Computed values

P63mc AlN(11-20) on Im-3m Ta(100) by r2SCAN+rVV10 (remark: this method missed its lab check) => static permittivity of the film along the normal 7.86
cubic ZrO2(111) (distorted by relaxation) on a face-centered cubic Pt(111) substrate, which rearranged by r2SCAN+rVV10 (remark: it rests on a soft mode; this method missed its lab check) => static permittivity of the film along the normal 44.8
P63mc AlN(11-20) on P42/mnm MoO2(100) by r2SCAN+rVV10 (remark: this method missed its lab check) => static permittivity of the film along the normal 7.86
P63/mmc BN(0001) on Fm-3m Pd(111) by r2SCAN+rVV10 (remark: this method missed its lab check) => static permittivity of the film along the normal 3.25
tetragonal LaOF(001) on a face-centered cubic Ag(100) substrate by r2SCAN+rVV10 (remark: this method missed its lab check) => static permittivity of the film along the normal 10.7